Simulation summary

Compound; Space group; Theory; Result
monoclinic Rb3Th2NpN6; C2/m; r²SCAN shifted to the HSE06 gap; "long-wavelength index of refraction 2.42; optical dielectric constant 5.84; n(589 nm) 2.61; Δn (long-wavelength limit) 0.376; Δn(589 nm) 0.484; direct-transition absorption onset at α = 1 × 10⁴ cm⁻¹ 2.56 eV"
trigonal CmSiBO5; P3_1; r²SCAN shifted to the HSE06 gap; "long-wavelength index of refraction 1.76; optical dielectric constant 3.11; n(589 nm) 1.78; Δn (long-wavelength limit) 0.016; Δn(589 nm) 0.016; ν_d 78"
rhombohedral LaNdN2; R-3m; r²SCAN shifted to the HSE06 gap; "long-wavelength index of refraction 3.48; optical dielectric constant 12.1; n(589 nm) 2.65; Δn (long-wavelength limit) 0.029; Δn(589 nm) 0.004; direct-transition absorption onset at α = 1 × 10⁴ cm⁻¹ 0.77 eV"
tetragonal Ra3SiO5; I4/mcm; r²SCAN shifted to the HSE06 gap; "long-wavelength index of refraction 1.87; optical dielectric constant 3.51; n(589 nm) 1.90; Δn (long-wavelength limit) 0.004; Δn(589 nm) 0.005; ν_d 46"
monoclinic BaGa2SiO6; C2/c; r²SCAN shifted to the HSE06 gap; "long-wavelength index of refraction 1.69; optical dielectric constant 2.86; n(589 nm) 1.71; Δn (long-wavelength limit) 0.088; Δn(589 nm) 0.094; ν_d 50"
monoclinic Tl2Ag2NpSe4; C2/m; r²SCAN+rVV10 shifted to the HSE06 gap; "long-wavelength index of refraction 2.98; optical dielectric constant 8.86; n(589 nm) 3.61; Δn (long-wavelength limit) 0.152; Δn(589 nm) 0.242; direct-transition absorption onset at α = 1 × 10⁴ cm⁻¹ 1.79 eV"
HgGaAlSe4; I-4; r²SCAN+rVV10 shifted to the HSE06 gap; "long-wavelength index of refraction 2.63; optical dielectric constant 6.93; n(589 nm) 2.97; Δn (long-wavelength limit) 0.036; Δn(589 nm) 0.152; direct-transition absorption onset at α = 1 × 10⁴ cm⁻¹ 2.11 eV"
CuHgSBr; Pbam; r²SCAN shifted to the HSE06 gap; "long-wavelength index of refraction 2.49; optical dielectric constant 6.18; n(589 nm) 2.76; Δn (long-wavelength limit) 0.302; Δn(589 nm) 0.508; direct-transition absorption onset at α = 1 × 10⁴ cm⁻¹ 1.85 eV"